According to r2SCAN+rVV10, cuprous oxide (110) with a lead fluoride (110) overlayer has a shortest interfacial contact distance of 1.85 angstrom.
According to r2SCAN+rVV10, silicon(111) with a bismuth telluride (0001) overlayer has a shortest interfacial contact distance of 2.62 angstrom.
According to r2SCAN+rVV10, titanium dioxide (101) (I41/amd) with a platinum ditelluride (0001) overlayer has a shortest interfacial contact distance of 3.01 angstrom and an interface dipole potential step ΔV of -0.71 eV.
According to r2SCAN+rVV10, NdCuS2(001) with a SrSn(001) overlayer has a shortest interfacial contact distance of 2.55 angstrom and an interface dipole potential step ΔV of -0.681 eV.
At the r2SCAN+rVV10 level, Al4SiC4(10-10) with a Pd2B(110) overlayer shows a shortest interfacial contact distance of 1.51 angstrom and an interface dipole potential step ΔV of 0.32 eV.
At the r2SCAN+rVV10 level, P41212 SiO2(100) on Fm-3m ThO2(110) shows a shortest interfacial contact distance of 1.62 angstrom.
At the r2SCAN+rVV10 level, R-3m PtCoO2(0001) on P-3m1 CaZn2P2(10-11) shows a shortest interfacial contact distance of 2.26 angstrom and an interface dipole potential step ΔV of 2.18 eV.
According to r2SCAN+rVV10, zinc diphosphide (001) with a TaMoN(001) overlayer has a shortest interfacial contact distance of 2.10 angstrom and an interface dipole potential step ΔV of -1.13 eV.
At the r2SCAN+rVV10 level, CaGa4O7(100) with a tetragonal molybdenum dioxide (100) overlayer shows a shortest interfacial contact distance of 1.83 angstrom and an interface dipole potential step ΔV of 1.57 eV.
At the r2SCAN+rVV10 level, tetragonal germanium dioxide (100) with a tantalum dioxide (110) overlayer shows a shortest interfacial contact distance of 1.85 angstrom and an interface dipole potential step ΔV of -1.05 eV.
At the r2SCAN+rVV10 level, bismuth oxyselenide (103) with a Ti2AlN(0001) overlayer shows a shortest interfacial contact distance of 1.95 angstrom.
According to r2SCAN+rVV10, argon(110) with an YPt2(110) overlayer has a shortest interfacial contact distance of 3.73 angstrom and an interface dipole potential step ΔV of 0.39 eV.
According to r2SCAN+rVV10, scandium dodecaboride (111) with a copper(111) overlayer has a shortest interfacial contact distance of 2.09 angstrom.
At the r2SCAN+rVV10 level, Fd-3m MgAl2O4(100) on I4/mmm Ba2ZrO4(001) shows a shortest interfacial contact distance of 1.79 angstrom.
According to r2SCAN+rVV10, tetragonal barium titanate (110) with a Cr3C(010) overlayer has a shortest interfacial contact distance of 1.81 angstrom and an interface dipole potential step ΔV of 1.06 eV.
According to r2SCAN+rVV10, magnesium fluoride (100) with a hafnium nitride (100) overlayer has a shortest interfacial contact distance of 2.12 angstrom and an interface dipole potential step ΔV of -1.42 eV.
At the r2SCAN+rVV10 level, lead selenide (100) with a titanium silicon carbide (10-12) overlayer shows a shortest interfacial contact distance of 2.42 angstrom.
According to r2SCAN+rVV10, Fm-3m Al(100) on F-43m AlP(100), fit 2 has a shortest interfacial contact distance of 2.50 angstrom and an interface dipole potential step ΔV of -0.383 eV.
According to r2SCAN+rVV10, ScRh3(100) with a zirconium disilicide (010) overlayer has a shortest interfacial contact distance of 2.27 angstrom.
At the r2SCAN+rVV10 level, cubic lead titanate (110) with a copper(I) bromide (110) overlayer shows a shortest interfacial contact distance of 1.92 angstrom and an interface dipole potential step ΔV of 1.33 eV.
At the r2SCAN+rVV10 level, titanium dioxide (112) (I41/amd) with a zirconium dodecaboride (100) overlayer shows a shortest interfacial contact distance of 1.46 angstrom and an interface dipole potential step ΔV of -1.18 eV.
According to r2SCAN+rVV10, P63/mmc C(0001) on F-43m CuCl(110) has a shortest interfacial contact distance of 3.27 angstrom and an interface dipole potential step ΔV of -0.07 eV.
According to r2SCAN+rVV10, Fm-3m Ag(110) on Pn-3m Cu2O(110), fit 2 has a shortest interfacial contact distance of 2.57 angstrom and an interface dipole potential step ΔV of -0.210 eV.
At the r2SCAN+rVV10 level, Ca3SiO(110) with a zirconium(10-11) overlayer shows a shortest interfacial contact distance of 2.81 angstrom and an interface dipole potential step ΔV of 0.878 eV.